Task: estimate the SevenNet-l3i5 (machine-learned potential) result for HfAu2In (space group P4/mmm, tetragonal) (remark: doubtful: it relaxed to a cell whose proportions differ from the given one's by over 8%).
Answer: unit cell volume (Z = 1) 79.75 Å³

Q: What does PET-OMat-S (machine-learned potential) give for CrMoN2 (space group P63/mmc, hexagonal)?
A: The unit cell volume is 72.51 Å³ and the number of atoms in the cell is 8.

Q: What does PET-MAD-S 1.6 (machine-learned potential) give for Ga7AlAs2Sb6 (space group R3m, rhombohedral)?
A: The unit cell volume (hexagonal axes) is 1317 Å³ and the number of formula units Z is 3.

Q: What does r2SCAN+D3(BJ) give for AuAsS2 (space group Pm, monoclinic)?
A: The unit cell volume (4 atoms) is 93.50 Å³ and the volume per atom is 23.38 Å³.

Task: estimate the r2SCAN+rVV10 result for Sr(ClO4)2·9H2O (space group Cmcm).
Answer: unit cell volume (Z = 4) 1359 Å³ and volume per atom 8.940 Å³

Q: What does PET-MAD-S 1.6+D3(BJ) (machine-learned potential) give for ZrSnS4 (space group Imma)?
A: The unit cell volume (Z = 4) is 560.5 Å³ and the volume per atom is 23.35 Å³.

Q: What does r2SCAN meta-GGA give for SrCaS2 (space group R-3m, rhombohedral)?
A: The unit cell volume (hexagonal axes) is 303.5 Å³, the number of formula units Z is 3 and the volume per atom is 25.29 Å³.

Q: What does r2SCAN meta-GGA give for TaFeCoPt (space group Pmmm, orthorhombic)?
A: The unit cell volume is 53.76 Å³ and the number of formula units Z is 1.

Q: What does HSE06+D3(BJ) give for C14H8Se2 (space group P21/c, monoclinic)?
A: The unit cell volume is 548.7 Å³ and the number of formula units Z is 2.

Task: estimate the r2SCAN meta-GGA result for Cs2ThSe3 (space group Cmcm, orthorhombic).
Answer: unit cell volume (Z = 4) 1049 Å³ and volume per atom 43.69 Å³

Q: What does r2SCAN meta-GGA give for Zn3SiGe2C3S3 (space group P31m)?
A: The unit cell volume is 177.0 Å³, the number of atoms in the cell is 12 and the volume per atom is 14.75 Å³.

Q: What does DFT (PBEsol) give for Ga4AlP3As2 (space group Imm2, orthorhombic)?
A: The unit cell volume is 423.5 Å³ and the number of atoms in the cell is 20.